Simulation summary

With r2SCAN, we obtain for Sc2RhZn3 in R-3m an absorption of a small sphere in water (400 to 700 nm) of 19 μm²/μm³ and an absorption of a small sphere in water (700 to 1350 nm) of 6.8 μm²/μm³. With r2SCAN, we obtain for monoclinic sodium indium double tungstate (NaInW$_{2}$O$_{8}$) in #13 a rms displacement along one axis at 0 K (Na) of 0.064 Å, a rms displacement along one axis at 0 K (In) of 0.034 Å, a rms displacement along one axis at 0 K (W) of 0.028 Å and a rms displacement along one axis at 0 K (O) of 0.056 Å. Calculations on SrAgF6 in P-1 with r2SCAN yield a nearest neighbours (Ag–F) of 1.92 Å and a nearest neighbours (Sr–F) of 2.59 Å. With r²SCAN+rVV10, we obtain for monoclinic YTh$_{3}$ in #12 a bulk modulus of 51 GPa. With r²SCAN+rVV10, we obtain for orthorhombic NaAs in #19 a bulk modulus of 27 GPa. Calculations on cubic CuAgSb in #216 with r2SCAN yield an interband ε2 (3 eV) of 28 and an interband ε2 (5 eV) of 5.2. With r²SCAN+U and HSE06, we obtain for Zn2VO4 in C2/m a strongest infrared line of 286 cm-1, a strongest infrared line's intensity of 2596 km/mol, a total infrared intensity of 8152 km/mol and a highest polar longitudinal frequency of 808 cm-1. In the lab, CaZrO3 (Pnma) shows a density of 4.621 g/cm³ (perovskite type, X-ray cell volume). Calculations on orthorhombic calcium zirconium trioxide in #62 with r2SCAN yield an energy above hull of 0.0 meV/atom, a cohesive energy of 6.85 eV/atom and a density of 4.62 g/cm³. Calculations on trigonal Al$_{2}$WO$_{6}$ in #162 with r2SCAN yield a calculated band gap of 2.82 eV. With r²SCAN+rVV10, we obtain for rhombohedral TaNS in #166 a gap slope with pressure of -12.7 meV/GPa, a calculated gap slope with log volume of 0.62 eV, a calculated least direct gap slope with log volume of 0.63 eV and a hydrostatic bulk modulus of 48.7 GPa. Calculations on tetragonal Fr$_{2}$PCl$_{5}$ in #107 with HSE06 yield a calculated band gap of 3.94 eV. With r²SCAN+rVV10, we obtain for silicon zirconium oxide glass (Zr/(Si+Zr) = 0.05) (remark: a learned potential made the glass; this method failed its lab check; its conductivities tend to be low) a Allen-Feldman thermal conductivity (600 K) of 1.07 W/(m K). Calculations on tetragonal magnesium gallium selenide (MgGa$_{2}$Se$_{4}$) in #111 with PBEsol yield a lowest optical phonon at the zone centre (negative if imaginary) of 74.32 cm⁻¹. With r²SCAN+rVV10, we obtain for Ir(111) on orthorhombic perovskite-type NaTaO$_{3}$(120) a spacing of 1.97 Å. With PBEsol+DMFT, we obtain for monoclinic TiMnSe$_{4}$ in #12 a largest lasting moment of a d shell in the paramagnet of 3.145 μB and a largest instantaneous moment of a d shell of 3.381 μB. With r²SCAN + spin-orbit coupling, we obtain for electrons in GaGeTe in R-3m (remark: The undoped crystal's own electrons and holes change the coefficient by 10 μV/K or more up to 10¹⁸ per cm³ at 600 K and up to 10¹⁹ at 900 K, and the second set's often at heavier doping and lower temperature too. Those values hang on the gap, and on giving electrons and holes the same relaxation time. r2SCAN usually makes a gap too narrow. HSE06 gives these bands a gap of 0.80 eV) a Seebeck coefficient at 300 K (doping 1e+18 per cm³) of -478 μV/K, a Seebeck coefficient at 300 K (doping 1e+19 per cm³) of -285 μV/K, a Seebeck coefficient at 300 K (doping 1e+20 per cm³) of -117 μV/K and a Seebeck coefficient at 300 K (doping 1e+21 per cm³) of -22 μV/K. Calculations on hexagonal Y$_{3}$PdCd$_{3}$Ge$_{2}$ in #189 with r2SCAN yield a mean Bader charge (Y) of 1.66 e, a mean Bader charge (Pd) of -1.21 e, a mean Bader charge (Cd) of -0.20 e and a mean Bader charge (Ge) of -1.58 e. Calculations on orthorhombic Pr$_{2}$ReC$_{2}$ in #62 with r2SCAN (remark: 4f moments left out) yield a net magnetic moment of 0.00 μB/atom. With PBEsol on HSE06 bands, we obtain for electrons in ZrSiO4 in I41/amd a conductivity mass at 300 K (a) of 2.3 m_e and a conductivity mass at 300 K (c) of 11 m_e. With r²SCAN + spin-orbit coupling, we obtain for holes in the valence band of 15R-carborundum in #160 a Seebeck coefficient at 600 K (doping 1e+18 per cm³) of 690 μV/K, a Seebeck coefficient at 600 K (doping 1e+19 per cm³) of 492 μV/K and a Seebeck coefficient at 600 K (doping 1e+21 per cm³) of 116 μV/K. Calculations on rhombohedral cobalt orthogermanate (Co$_{2}$GeO$_{4}$) in #166 (calculated at 600 K) with r²SCAN+U yield a lattice thermal conductivity within one 100 nm grain (a) of 6.7 W/(m K), a lattice thermal conductivity within one 100 nm grain (b) of 6.7 W/(m K) and a lattice thermal conductivity within one 100 nm grain (c) of 7.2 W/(m K). Calculations on rhombohedral Si$_{2}$OS$_{3}$ in #148 with HSE06 yield a calculated band gap of 4.69 eV. Calculations on tetragonal TiTaPdCu in #99 with r2SCAN yield a formation energy of -0.28 eV/atom. Calculations on monoclinic AgBiGe$_{2}$O$_{6}$ in #15 with r2SCAN yield an electrons per atom (filled shells, Ge 4s) of 0.5, a band centre from the valence band top (filled shells, Ge 4s) of -8.21 eV, an electrons per atom (filled shells, Ge 4p) of 1.0, a band centre from the valence band top (filled shells, Ge 4p) of -5.09 eV, an electrons per atom (filled shells, O 2p) of 5.0 and a band centre from the valence band top (filled shells, O 2p) of -3.47 eV. With r²SCAN+U, we obtain for monoclinic Na$_{2}$LiTiF$_{6}$ in #14 a magnetisation of 0.10 T. With r2SCAN, we obtain for YZrNi8B2 in P6/mmm a unscreened plasma energy of free electrons of 3.41 eV, a least unscreened plasma energy over polarisations of 2.67 eV, a lowest plasmon of 8.88 eV, a plasmonic quality −ε1/ε2 at 633 nm of 0.26, a sunlight absorbed by an opaque piece of 35 % and a daylight through a 10 nm film of 20 %. Calculations on the (110) facet of tetragonal Nd$_{3}$Ni$_{2}$Al$_{5}$ in #127 (spin-unpolarized) with r²SCAN+rVV10 yield a surface energy of 1.45 J/m2. With r²SCAN with HSE06 band edges, we obtain for P on Si's site in NaSi in C2/c (site 8f at 0.06 0.2 0.69, in the growth that favours it most) a formation energy with Fermi level at valence band top (charge +1) of -0.03 eV, a formation energy with Fermi level at valence band top (charge 0) of 1.04 eV and a formation energy with Fermi level at valence band top (charge -1) of 2.54 eV. With HSE06, we obtain for (O2)Te16O32F30 in P1 a volume of 17.9 Å³/atom. With HSE06, we obtain for rhombohedral Cs$_{4}$SnBr$_{6}$ in #167 a calculated least direct gap of 4.11 eV, a calculated band gap with spin-orbit coupling of 3.99 eV and a calculated least direct gap with spin-orbit coupling of 3.99 eV. Calculations on Nb$_{0.66}$Ta$_{0.13}$Zn$_{0.08}$Te$_{0.13}$O$_{x}$ glass with r²SCAN+rVV10 (remark: a learned potential made the glass) yield a mean Born charge (Nb) of 6.14 e, a mean Born charge (O) of -2.44 e, a mean Born charge (Ta) of 6.68 e, a mean Born charge (Te) of 4.53 e and a mean Born charge (Zn) of 2.44 e. With r²SCAN+rVV10 with HSE06 band edges, we obtain for a film of SiO$_{2}$(100) (P4$_{1}$2$_{1}$2) on cubic BaSnO$_{3}$(110) a valence offset (film less substrate) of -1.29 eV and a conduction offset (film less substrate) of 3.68 eV.